Calculations on amorphous 48.1Al2O3–19.3SiO2–17.8HfO2–14.8SrO (mol%) with r2SCAN+rVV10 (remark: a learned potential made the glass) yield a phonon entropy at 300 K of 1.89 k_B per atom and a zero-point vibrational energy (ZPVE) of 86.3 meV per atom. With r2SCAN+rVV10, we obtain for amorphous 73.8SiO2–23.6ZrO2–2.6P2O5 (mol%) (remark: a learned potential made the glass) a phonon entropy at 300 K of 1.89 k_B per atom and a zero-point vibrational energy (ZPVE) of 96.3 meV per atom.